Computed values

formula, space group, case, functional, average volume per atom [Å3/atom]
AlZnSc2, "P4/mmm, tetragonal", (110)-plane biaxial strain: +2%, DFT-PBEsol, 19.0